ε1-Cu3Ge, (001)-oriented surface, slab: large | RPBE | adsorption energy of F by RPBE -0.084 eV